DFT results

With PET-OMAD-S+D3(BJ) (machine-learned potential), we obtain for InGaSeTe (space group P3m1) a unit-cell volume of 219.6 Å³, a number of atoms in the cell of 8 and a volume per atom of 27.45 Å³.
Calculations on D022 TiAl3 (space group I4/mmm) with EAM (force field) (remark: doubtful: it relaxed to a cell whose proportions differ from the given one's by over 8%) yield a unit-cell volume of 136.6 Å³ and a number of atoms in the cell of 8.
With LDA, we obtain for In3AlGa4As8 (space group Pm) a unit-cell volume (16 atoms) of 384.9 Å³.
Calculations on MnNpBr6 (space group R-3) with r²SCAN+U yield a unit-cell volume (hexagonal axes, Z = 3) of 758.4 Å³.
With r²SCAN+rVV10, we obtain for Cu5TeS4 (space group P-3m1) a unit-cell volume (20 atoms) of 357.4 Å³ and a volume per atom of 17.87 Å³.
With MEAM (force field), we obtain for fcc Mg a unit-cell volume (4 atoms) of 92.79 Å³.
Calculations on chalcopyrite TlAgTe2 with r²SCAN yield a unit-cell volume (Z = 4) of 564.2 Å³ and a volume per atom of 35.26 Å³.
With r²SCAN, we obtain for RuNbO4 (space group Cmmm) a unit-cell volume of 134.9 Å³ and a number of atoms in the cell of 12.